Task: estimate the PET-OMat-S (machine-learned potential) result for NiV₅ in No. 65.
Answer: unit-cell volume 155.3 Å³ and number of formula units Z 2

Q: What does r2SCAN give for calcium pyrovanadate in No. 2?
A: The unit-cell volume (22 atoms) is 289.1 Å³ and the volume per atom is 13.14 Å³.

Q: What does MACE-MPA-0 (machine-learned potential) give for NiPtRh₄Zn₆ in No. 139?
A: The unit-cell volume (Z = 2) is 328.9 Å³.

Q: What does r²SCAN+U give for titanium trifluoride in No. 65?
A: The unit-cell volume (Z = 2) is 122.9 Å³.

Q: What does PBE+D3(BJ) give for IPTa in No. 156?
A: The unit-cell volume is 266.4 Å³ and the number of atoms in the cell is 12.

Task: estimate the r2SCAN result for Sr16Ti15PoO48 in R-3.
Answer: unit-cell volume (hexagonal axes) 2916 Å³ and number of formula units Z 3

Task: estimate the r²SCAN+rVV10 result for 2H-tantalum disulfide in No. 194.
Answer: unit-cell volume (Z = 2) 116.4 Å³

Task: estimate the PBEsol result for Sr2HfTiO6 in P4/mbm.
Answer: unit-cell volume 251.8 Å³ and number of formula units Z 2

Task: estimate the Stillinger-Weber (force field) result for Cd₄HgSTe₄ in No. 160.
Answer: unit-cell volume (hexagonal axes) 958.2 Å³, number of atoms in the cell 30 and volume per atom 31.94 Å³

Task: estimate the r2SCAN result for Sb₂Sc₃Se in No. 71.
Answer: unit-cell volume 285.3 Å³ and number of atoms in the cell 12

Task: estimate the r2SCAN result for Mg2Cd4TeSe5 in P1.
Answer: unit-cell volume 348.3 Å³ and number of formula units Z 1

Task: estimate the r2SCAN result for Al₂Au₆Ti in No. 69.
Answer: unit-cell volume 594.7 Å³, number of atoms in the cell 36 and volume per atom 16.52 Å³

Task: estimate the PBEsol result for Ga₂Li₃ in No. 166.
Answer: unit-cell volume (hexagonal axes) 225.1 Å³ and number of atoms in the cell 15

Q: What does PET-OMat-S (machine-learned potential) give for GeSi7 in Cm?
A: The unit-cell volume is 332.3 Å³, the number of atoms in the cell is 16 and the volume per atom is 20.77 Å³.

Q: What does SevenNet-l3i5 (machine-learned potential) give for cesium dichlorobromide in No. 166?
A: The unit-cell volume (hexagonal axes) is 439.9 Å³, the number of formula units Z is 3 and the volume per atom is 36.66 Å³.

Q: What does PBE give for B₆Ba₂H₄O₁₃ in No. 4?
A: The unit-cell volume is 514.5 Å³ and the number of formula units Z is 2.

Q: What does PBE give for Li₂NbO₆P in No. 146?
A: The unit-cell volume (hexagonal axes) is 298.7 Å³ and the number of formula units Z is 3.

Task: estimate the r2SCAN result for Mn₅Na₆Te₈ in No. 8.
Answer: unit-cell volume 1140 Å³ and number of formula units Z 2

Q: What does MACE-MPA-0 (machine-learned potential) give for Mo₄Nb₆TaTi in No. 71?
A: The unit-cell volume is 410.5 Å³, the number of formula units Z is 2 and the volume per atom is 17.10 Å³.

Task: estimate the HSEsol result for chalcopyrite CuGaS2 in I-42d.
Answer: unit-cell volume 293.0 Å³, number of formula units Z 4 and volume per atom 18.31 Å³

Task: estimate the PET-OMAD-S (machine-learned potential) result for Pt₄W in No. 87.
Answer: unit-cell volume 149.8 Å³, number of atoms in the cell 10 and volume per atom 14.98 Å³

Q: What does PBEsol give for Mg2SnSe4 in Fd-3m?
A: The unit-cell volume (Z = 8) is 1375 Å³.

Q: What does revPBE give for In₂S₆Zn₃ in No. 156?
A: The unit-cell volume is 252.6 Å³ and the number of formula units Z is 1.

Task: estimate the r2SCAN result for B₄MgRu in No. 65.
Answer: unit-cell volume (Z = 4) 224.4 Å³

Q: What does r2SCAN give for AlSbTeZn in No. 160?
A: The unit-cell volume (hexagonal axes) is 348.6 Å³, the number of formula units Z is 3 and the volume per atom is 29.05 Å³.

Task: estimate the PBE+U result for MnNi₂O₆Rb₄ in No. 12.
Answer: unit-cell volume 515.6 Å³ and number of formula units Z 2

Task: estimate the SevenNet-l3i5 (machine-learned potential) result for CoFe₂Pd₈ in No. 12.
Answer: unit-cell volume (Z = 2) 317.9 Å³ and volume per atom 14.45 Å³

Q: What does PBEsol give for Cs₂FrNbO₄ in No. 121?
A: The unit-cell volume is 407.3 Å³ and the number of atoms in the cell is 16.

Task: estimate the PBE result for CsSnBr3 in R-3m.
Answer: unit-cell volume (hexagonal axes) 613.9 Å³, number of formula units Z 3 and volume per atom 40.93 Å³

Task: estimate the PET-OMAD-S (machine-learned potential) result for lead bromide in No. 136.
Answer: unit-cell volume 224.8 Å³ and number of formula units Z 2

Task: estimate the WC result for Ag in Im-3m.
Answer: unit-cell volume (2 atoms) 33.76 Å³ and volume per atom 16.88 Å³

Q: What does r2SCAN give for TaCu5 in C2/m?
A: The unit-cell volume (12 atoms) is 151.9 Å³ and the volume per atom is 12.65 Å³.